According to r2SCAN+rVV10, SrRuGe (space group P4/nmm) has an overall nucleus-to-nucleus thickness of the 2D sheet of 4.63 Å, a layer strain upon isolation from the bulk of -1.4 %, a d$_{interlayer}$ (bulk) of 7.14 Å and a shortest distance between atoms in adjacent layers of 3.72 Å.